Simulation summary

With r2SCAN+U, we obtain for MgGa2V3O8 (C2/m, monoclinic) an average partial charge on magnesium by Bader partitioning of 1.75 e, an average partial charge on gallium by Bader partitioning of 1.93 e, an average partial charge on vanadium by Bader partitioning of 1.81 e and an average partial charge on oxygen by Bader partitioning of -1.38 e.
Calculations on C12H32N2O9 (C2) with r2SCAN+rVV10 yield an average partial charge on carbon by Bader partitioning of 0.34 e, an average partial charge on hydrogen by Bader partitioning of 0.22 e, an average partial charge on oxygen by Bader partitioning of -1.00 e and an average partial charge on nitrogen by Bader partitioning of -1.15 e.
With DFT (r2SCAN), we obtain for FePd5Au4 (P4/mmm) an average partial charge on iron by Bader partitioning of 0.77 e, an average partial charge on palladium by Bader partitioning of -0.08 e and an average partial charge on gold by Bader partitioning of -0.10 e.
With DFT (r2SCAN), we obtain for Ag3AmF8 (C2/m, monoclinic) an average partial charge on silver by Bader partitioning of 1.01 e, an average partial charge on americium by Bader partitioning of 2.64 e and an average partial charge on fluorine by Bader partitioning of -0.71 e.